DFT results

compound & symmetry & method & ΔE_f [eV per atom] \\
\hline
Lu₄Co₂Sn₅ & C2/m & PBEsol & -0.56 \\